K$_3$BiAs$_6$Se$_{12}$ (space group P$\bar{3}$) by r2SCAN+rVV10 => volume 28.5 Å³/atom
BeSnAsP (space group I2$_1$2$_1$2$_1$), (001) surface, top layer a half-occupied layer of As, then BeSn, from the bulk band edges by r²SCAN => surface ionization energy 5.25 eV
U$_2$SbN$_2$ (space group P$\bar{3}$m1) by HSE12 => density of states within about 0.2 eV of the Fermi level 0.391 states/eV per atom, spin polarisation near the Fermi level 69.74 %, largest spin moment on one atom 1.445 μB
ScTe$_4$ (space group P4/mcc) by r2SCAN+rVV10 => net moment 0.00 μB/atom
zirconium monoboride (space group R$\bar{3}$m) by r²SCAN => plasma energy 3.8 eV, root mean square Fermi speed 0.50 ×10⁶ m/s, states of both spins at Fermi level 0.30 per eV per atom, electron phonon coupling lambda 0.21, transport electron phonon coupling 0.24, phonon energy below which half of the transport coupling lies 24 meV
HfZrO4 (space group P21), O vacancy, site 2a at 0.43 0.14 0.37 by HSE (remark: further charges may be stable) => transition level above valence band (-1/-2) 5.07 eV, transition level below conduction band (-1/-2) 0.67 eV
BaTaSbO$_6$ (space group P$\bar{3}$1c) by r2SCAN shifted to the HSE06 gap => refractive index at 589 nm (across c) 1.92, refractive index at 589 nm (along c) 1.84
Sr$_2$OTe (space group P4/nmm) by HSE => calculated band gap 2.84 eV
CsAg$_2$VSe$_3$S (space group P1) by G0W0 with spin-orbit coupling => calculated band gap 1.92 eV
Ti$_5$In (space group P$\bar{6}$2m), (0001) in-plane biaxial strain of -0.5% by HSE => lowest optical phonon at the zone centre (negative if imaginary) 118.7 cm⁻¹
MgSbF$_5$ (space group P$\bar{1}$), in the MgAuF$_5$ lattice by HSE => calculated band gap 3.11 eV
Ba$_2$Fe$_3$B$_5$ (space group C2) by r²SCAN => resistivity times mean free path along worst axis 54.3 ×10⁻¹⁶ Ω m²